{"formula": "C₁₁H₁₆O₂S₅", "sg": "P2₁, monoclinic", "xc": "r2SCAN+rVV10", "electron effective mass m_e* along the b direction [mₑ]": 8.8, "electron effective mass along [100] [mₑ]": 40}
{"formula": "Ho₃PON₄", "sg": "I4/mcm, tetragonal", "xc": "r²SCAN", "m_e* in the ab plane [mₑ]": 1.2, "m_e* along c [mₑ]": 0.73}
{"formula": "Rb₂Ag₂MgBr₆", "sg": "C2/m, monoclinic", "xc": "r2SCAN+rVV10", "electron effective mass m_e* along the b direction [mₑ]": 0.30, "electron m* at 5° relative to the a axis [mₑ]": 0.37, "electron effective mass at 5° from the normal to the ab plane [mₑ]": 0.44}
{"formula": "C4H10I3NOPb", "sg": "P212121", "xc": "r2SCAN+rVV10", "electron effective mass m_e* along the b direction [mₑ]": 0.41, "electron effective mass along [100] [mₑ]": 2.9, "m_e* along c [mₑ]": 21}
{"formula": "TlAgV₂O₆", "sg": "C2/c, monoclinic", "xc": "r²SCAN", "electron effective mass along a direction 8° from [101] [mₑ]": 7.4, "electron effective mass along a direction 26° from [101̄] [mₑ]": 11, "electron effective mass m_e* along the b direction [mₑ]": 20}
{"formula": "MgTeO₄", "sg": "Pnc2, orthorhombic", "xc": "r²SCAN", "m_e* along c [mₑ]": 0.38, "electron effective mass along [100] [mₑ]": 0.41, "electron effective mass m_e* along the b direction [mₑ]": 0.45}
{"formula": "KCuSe", "sg": "Cmcm, orthorhombic", "xc": "r2SCAN+rVV10", "m_e* along c [mₑ]": 0.15, "electron effective mass m_e* along the b direction [mₑ]": 1.5, "electron effective mass along [100] [mₑ]": 1.6}
{"formula": "FeCrF₆", "sg": "R3̄, rhombohedral", "xc": "r2SCAN+U", "m_e* in the ab plane [mₑ]": 5.1, "m_e* along c [mₑ]": 4.0}
{"formula": "MnFeTe₂", "sg": "P4̄m2, tetragonal", "xc": "r2SCAN+rVV10", "m_e* in the ab plane [mₑ]": 3.3, "m_e* along c [mₑ]": 11}
{"formula": "Ca₂FeTa₂O₈", "sg": "C2/c, monoclinic", "xc": "r2SCAN+U", "effective electron mass at 5° to the c direction [mₑ]": 2.9, "electron effective mass m_e* along the b direction [mₑ]": 4.2, "m_n* at 5° to the bc-plane normal [mₑ]": 8.3}
{"formula": "Li2V3O6", "sg": "P1", "xc": "r2SCAN+U", "electron effective mass along a direction 5° from [111] [mₑ]": 17, "electron m* at 17° relative to the a axis [mₑ]": 42}
{"formula": "Pb3SI3Br", "sg": "P21/m", "xc": "r2SCAN+rVV10", "electron effective mass at 17° from the normal to the ab plane [mₑ]": 0.34, "electron effective mass m_e* along the b direction [mₑ]": 0.46, "electron m* at 17° relative to the a axis [mₑ]": 0.96}
{"formula": "K₃YSb₂O₆", "sg": "P3̄m1, trigonal", "xc": "r²SCAN", "m_e* in the ab plane [mₑ]": 0.72, "m_e* along c [mₑ]": 1.1}
{"formula": "Tl₂ZrW₃O₁₂", "sg": "C2, monoclinic", "xc": "r²SCAN", "electron effective mass at 19° from the normal to the ab plane [mₑ]": 1.9, "electron effective mass m_e* along the b direction [mₑ]": 2.0, "electron m* at 19° relative to the a axis [mₑ]": 37}
{"formula": "BaAg₂S₂", "sg": "Pnma, orthorhombic", "xc": "r²SCAN", "electron effective mass m_e* along the b direction [mₑ]": 0.21, "m_e* along c [mₑ]": 0.30, "electron effective mass along [100] [mₑ]": 0.32}
{"formula": "RhTiF₆", "sg": "P1̄, triclinic", "xc": "r2SCAN+U", "effective electron mass at 17° to the c direction [mₑ]": 1.0, "electron m* at 17° relative to the a axis [mₑ]": 1.3}
{"formula": "Cs₃PrAc₂O₆", "sg": "C2/m, monoclinic", "xc": "r²SCAN", "electron effective mass m_e* along the b direction [mₑ]": 0.49, "electron m* at 3° relative to the a axis [mₑ]": 0.50, "electron effective mass at 3° from the normal to the ab plane [mₑ]": 0.67}
{"formula": "CaIn₂Si₂O₈", "sg": "P2₁/c, monoclinic", "xc": "r²SCAN", "electron effective mass m_e* along the b direction [mₑ]": 0.45, "electron effective mass along a direction 15° from [101] [mₑ]": 0.46, "electron effective mass along a direction 20° from [101̄] [mₑ]": 0.51}
{"formula": "Sn₂O(CN₂)", "sg": "Pccn, orthorhombic", "xc": "r²SCAN", "electron effective mass m_e* along the b direction [mₑ]": 0.36, "electron effective mass along [100] [mₑ]": 0.48, "m_e* along c [mₑ]": 0.99}
{"formula": "YSc₂N₃", "sg": "P3̄m1, trigonal", "xc": "r²SCAN", "m_e* in the ab plane [mₑ]": 0.24, "m_e* along c [mₑ]": 0.23}
{"formula": "SbP₃O₉", "sg": "Cc, monoclinic", "xc": "r²SCAN", "effective electron mass at 9° to the c direction [mₑ]": 0.77, "electron effective mass m_e* along the b direction [mₑ]": 1.7, "m_n* at 9° to the bc-plane normal [mₑ]": 4.5}
{"formula": "Cs₂NiAtO₆", "sg": "C2/m, monoclinic", "xc": "r2SCAN+U", "electron effective mass m_e* along the b direction [mₑ]": 5.1, "m_e* along c [mₑ]": 24}
{"formula": "RbAuInCl6", "sg": "C2", "xc": "r2SCAN+rVV10", "electron effective mass m_e* along the b direction [mₑ]": 9.6, "electron effective mass along a direction 15° from [101] [mₑ]": 17, "electron effective mass along a direction 13° from [101̄] [mₑ]": 26}
{"formula": "YAgO₂", "sg": "P6₃/mmc, hexagonal", "xc": "r²SCAN", "m_e* in the ab plane [mₑ]": 0.98, "m_e* along c [mₑ]": 0.39}